hafnium dioxide (HfO2), Li diffusing interstitially, monoclinic, +1 charge state by r2SCAN meta-GGA (remark: this method missed its lab check) -> hopping barrier within the (1 0 0) plane 1.21 eV